Calculated properties

Ag₂BeSiSe₄ [I4̄], P on the Si site, in the growth environment that most promotes this defect by r2SCAN with HSE06 band edges -> formation energy with Fermi level in mid gap 1.04 eV
Cs₃Tb₂DyS₆ [C2/m], Ba on the Cs site, Wyckoff position 4g (0, 0.33, 0), chemical potential limit giving the lowest defect formation energy by r2SCAN+rVV10 with HSE06 band edges -> formation energy with Fermi level in mid gap -0.46 eV
Sm2CoScO6 [P21/c], interstitial O, in the growth that favours it most by r2SCAN with HSE06 band edges (remark: further charges may be stable) -> formation energy with Fermi level in mid gap 2.75 eV
Sr3Ga2P4 [C2/c], Mg on Ga's site, in the growth that favours it most by r2SCAN with HSE06 band edges -> formation energy with Fermi level in mid gap 0.12 eV
cubic ZrW₂O₈ [P2₁3], H interstitial, in the growth environment that most promotes this defect by r2SCAN with HSE06 band edges -> formation energy with Fermi level in mid gap -0.10 eV
MgSnAsP [I2₁2₁2₁], C on the P site, in the growth environment that most promotes this defect by r2SCAN+rVV10 with HSE06 band edges -> formation energy with Fermi level in mid gap 2.72 eV
α-PbO [P4/nmm], Li on the Pb site, in the growth environment that most promotes this defect by r2SCAN+rVV10 with HSE06 band edges (remark: further charges may be stable) -> formation energy with Fermi level in mid gap 0.50 eV
SrAl₂GeO₆ [C2/c], Mg on the Al site, in the growth environment that most promotes this defect by r2SCAN with HSE06 band edges -> formation energy with Fermi level in mid gap 1.19 eV